| formula | symmetry | theory | remark | result |
|---|---|---|---|---|
| NaBiTi2O6 | R-3 | r²SCAN+rVV10 | - | total magnetic moment 0.00 μB per formula unit |
| CdGaSbTe | Pmn21 | r²SCAN+rVV10 | - | total spin moment 0.00 μB per formula unit |
| Ag2MgCl6 | P2_1/c, monoclinic | r²SCAN+rVV10 | - | total spin moment 0.00 μB per formula unit |
| WTi2VO8 | C222, orthorhombic | SCAN | another spin order may be lower | magnetic moment 2.80 μB/formula unit |
| Cu3In3Pb2Sn | P3m1 | r²SCAN | - | total magnetic moment per formula unit 0.00 μB |
| NaTiTaS4 | P2/m, monoclinic | r²SCAN | - | total spin moment 0.00 μB/formula unit |
| Cu3BeScTe4 | P-43m | r²SCAN | - | total spin moment 0.00 μB/formula unit |
| BeFe2O4 | Fd-3m, cubic | PBE+U | - | total magnetic moment 0.00 μB per formula unit |